Calculations on EuZn2Sn2 (P21/m) with r2SCAN yield a mean atomic volume of 23.6 Å^3/atom. With r2SCAN+SOC, we obtain for Na2[B(OH)4]Cl (P4/nmm) a valence-band spin splitting of 0.00 meV, a VB spin-splitting coefficient α of 0.00 eV Å, a CB spin splitting of 0.00 meV and a spin-splitting coefficient α<sub>CB</sub> of 0.00 eV Å. Calculations on tetragonal GaPtMg<sub>2</sub>Sr (#107) with r2SCAN yield a PDOS(E<sub>F</sub>) of strontium 4d orbitals per eV per atom of Sr of 0.54, a PDOS(E<sub>F</sub>) of platinum 5d orbitals per eV per atom of Pt of 0.18, a PDOS(E<sub>F</sub>) of gallium 4s orbitals per eV per atom of Ga of 0.045 and a PDOS(E<sub>F</sub>) of gallium 4p orbitals per eV per atom of Ga of 1.05. With r2SCAN+rVV10 with HSE06 band edges, we obtain for cubic Rb<sub>2</sub>TeCl<sub>6</sub>(100) on an orthorhombic LiC(011) substrate a valence-band offset (film minus the substrate) of 0.372 eV and a conduction-band offset (film minus the substrate) of -1.20 eV. With r2SCAN+rVV10 with HSE06 band edges, we obtain for Sn(100) on SrF2(111) (fluorite structure) an electron injection barrier of 3.62 eV. With r2SCAN, we obtain for the (40-1) surface of Cu7S3Cl4 (Cm) a surface formation energy of 0.20 J/m2. Calculations on Lu4Zr3O12 (P1) with r2SCAN yield a n for E ∥ (θ = 42° from z, φ = 69° from x) of 2.052, a n for E ∥ (θ = 81° from z, φ = 169° from x) of 2.092 and a n for E ∥ (θ = 49° from z, φ = −93° from x) of 2.100. Calculations on Nb2In (P-3m1) with r2SCAN yield a ρ of 8.73 g/cc, an E<sub>coh</sub> per atom of 5.06 eV/atom and an electronic DOS g(E<sub>F</sub>) of 0.939 per eV per atom. With PBEsol, we obtain for YInS2 (R-3m) (remark: doubtful) an electron effective mass m* of 0.89 mₑ. With PBEsol, we obtain for hexagonal Co<sub>9</sub>Fe (#187) a lattice parameter a of 2.454 Å and a c-axis length of 19.99 Å. With r2SCAN, we obtain for CaCuSF (P4/nmm) an ion-clamped dielectric constant of 5.13, an ε<sub>0</sub> − ε<sub>∞</sub> of 8.81, an optical index n of 2.27, a double refraction of 0.326, a reflectivity below the band gap of 0.150 and an electronic polarisability of 8.30 Å³ per formula unit. With r2SCAN, we obtain for hexagonal SnZr<sub>4</sub>SbN<sub>2</sub> (#187) a PDOS(E<sub>F</sub>) of zirconium 4d orbitals per eV per atom of Zr of 0.82, a PDOS(E<sub>F</sub>) of tin 5s orbitals per eV per atom of Sn of 0.030, a PDOS(E<sub>F</sub>) of tin 5p orbitals per eV per atom of Sn of 0.25, a PDOS(E<sub>F</sub>) of antimony 5s orbitals per eV per atom of Sb of 0.015, a PDOS(E<sub>F</sub>) of antimony 5p orbitals per eV per atom of Sb of 0.23 and a PDOS(E<sub>F</sub>) of nitrogen 2p orbitals per eV per atom of N of 0.077.